DFT results

CeHfN₂ [No. 166] by hybrid DFT (HSE06) -> crystal density 10.40 g/cm^3
Ta₃AlC₂ MAX phase by DFT (r2SCAN) -> crystal density 12.45 g/cm^3, decomposition energy (negative if stable) -15 meV per atom, cohesive energy per atom 7.77 eV per atom, DOS(EF) 0.07 per eV per atom; vs observed: density = 12.2 g/cm³ (theoretical density from lattice parameters)
B2 LuIr by DFT (PBE) -> crystal density 16.08 g/cm^3, cohesive energy per atom 6.64 eV per atom, DOS(EF) 0.36 per eV per atom
Cs₂PoI₆ [No. 225] by r²SCAN+rVV10 -> crystal density 5.01 g/cm^3, decomposition energy (negative if stable) -84 meV per atom, cohesive energy per atom 2.43 eV per atom
LiGeBr₃ [No. 62] by r²SCAN+rVV10 -> crystal density 4.19 g/cm^3, cohesive energy per atom 3.05 eV per atom
La₂GeI₂ [No. 166] by rev-vdW-DF2 -> crystal density 5.42 g/cm^3, decomposition energy (negative if stable) -10 meV per atom
K₂SrI₄ [No. 122] by r²SCAN+rVV10 -> crystal density 4.07 g/cm^3, decomposition energy (negative if stable) 15 meV per atom, cohesive energy per atom 3.17 eV per atom
RbNaBe₂Sb₂ [No. 164] by DFT (r2SCAN) -> crystal density 3.88 g/cm^3, decomposition energy (negative if stable) 28 meV per atom, cohesive energy per atom 2.74 eV per atom
Eu₂Be₃SiP₂ [No. 156] by DFT (r2SCAN) -> crystal density 4.92 g/cm^3, decomposition energy (negative if stable) 47 meV per atom, cohesive energy per atom 4.09 eV per atom, DOS(EF) 0.46 per eV per atom
Li3W3N5 [R3m] by DFT (r2SCAN) -> crystal density 10.45 g/cm^3, cohesive energy per atom 5.52 eV per atom, DOS(EF) 0.08 per eV per atom
arsenopyrite-type RuSbTe [P21/c] by DFT (r2SCAN) -> crystal density 8.69 g/cm^3, cohesive energy per atom 4.06 eV per atom; vs observed: density = 8.87 g/cm³ (arsenopyrite type, 298 K, X-ray density)
Sr2LaInS4 [P4/mmm] by r²SCAN+rVV10 -> crystal density 4.40 g/cm^3, cohesive energy per atom 4.87 eV per atom, DOS(EF) 0.272 per eV per atom
TiFeGe [No. 189] by DFT (r2SCAN) -> crystal density 6.93 g/cm^3, cohesive energy per atom 4.91 eV per atom, DOS(EF) 0.51 per eV per atom
CrSbO3 [R-3] by r²SCAN+U -> crystal density 4.76 g/cm^3, decomposition energy (negative if stable) -5 meV per atom
Cr₂VSiO₆ [No. 2] by r²SCAN+U -> crystal density 4.57 g/cm^3, decomposition energy (negative if stable) 89 meV per atom
TiMoSn [No. 194] by DFT (r2SCAN) -> crystal density 8.10 g/cm^3, cohesive energy per atom 4.49 eV per atom, DOS(EF) 0.62 per eV per atom
vanadium antimonate [No. 88] by DFT (r2SCAN) -> crystal density 5.46 g/cm^3, cohesive energy per atom 5.07 eV per atom; vs observed: VSbO4 (P42/mnm): density = 5980 kg/m³
SiOS [No. 36] by r²SCAN+rVV10 -> crystal density 2.33 g/cm^3, decomposition energy (negative if stable) 40 meV per atom, cohesive energy per atom 5.44 eV per atom
BaRuSn₄ [No. 140] by DFT (r2SCAN) -> crystal density 6.89 g/cm^3, decomposition energy (negative if stable) 101 meV per atom, cohesive energy per atom 3.89 eV per atom, DOS(EF) 0.23 per eV per atom
LuReB₂ [No. 62] by DFT (r2SCAN) -> crystal density 13.17 g/cm^3, decomposition energy (negative if stable) -10 meV per atom, cohesive energy per atom 6.72 eV per atom, DOS(EF) 0.11 per eV per atom
sodium hexafluorophosphate [No. 146] by DFT (r2SCAN) -> crystal density 2.81 g/cm^3, decomposition energy (negative if stable) -124 meV per atom, cohesive energy per atom 4.17 eV per atom; vs observed: NaPF6 (Fm-3m): density = 2.369 g/cm³ (298 K)
Ca3BN4 [P4/mmm] by DFT (r2SCAN) -> crystal density 2.75 g/cm^3, cohesive energy per atom 5.06 eV per atom, DOS(EF) 0.26 per eV per atom
KPbBiF₆ [No. 63] by DFT (r2SCAN) -> crystal density 6.28 g/cm^3, decomposition energy (negative if stable) 15 meV per atom
Rb₃FeCl₅ [No. 97] by r²SCAN+U+rVV10 -> crystal density 3.05 g/cm^3, decomposition energy (negative if stable) 15 meV per atom
vulcanite CuTe [Pmmn] by r²SCAN+rVV10 -> crystal density 6.99 g/cm^3, decomposition energy (negative if stable) -14 meV per atom, cohesive energy per atom 3.39 eV per atom, DOS(EF) 0.35 per eV per atom; vs observed: density = 7.09 g/cm³ (orthorhombic, 298 K), cohesive energy = 578 kJ/mol (heats of formation)
LuIr₃B [No. 221] by DFT (r2SCAN) -> crystal density 17.46 g/cm^3, decomposition energy (negative if stable) 29 meV per atom, DOS(EF) 0.45 per eV per atom
Li₂AgAsSe₄ [No. 31] by DFT (r2SCAN) -> crystal density 4.36 g/cm^3, decomposition energy (negative if stable) 16 meV per atom, cohesive energy per atom 2.98 eV per atom
Zn₈Ga [No. 166] by DFT (r2SCAN) -> crystal density 7.42 g/cm^3, decomposition energy (negative if stable) 30 meV per atom, cohesive energy per atom 1.59 eV per atom, DOS(EF) 0.19 per eV per atom
VRuAs [No. 216] by DFT (PBEsol) -> crystal density 8.06 g/cm^3
PtSiS [No. 31] by DFT (r2SCAN) -> crystal density 8.42 g/cm^3, decomposition energy (negative if stable) 39 meV per atom, cohesive energy per atom 5.21 eV per atom
LaPtSn [P-62m] by DFT (r2SCAN) -> crystal density 10.48 g/cm^3, cohesive energy per atom 5.45 eV per atom, DOS(EF) 0.27 per eV per atom
Be(BF4)2 [C2] by DFT (r2SCAN) -> crystal density 2.11 g/cm^3, decomposition energy (negative if stable) 30 meV per atom, cohesive energy per atom 5.22 eV per atom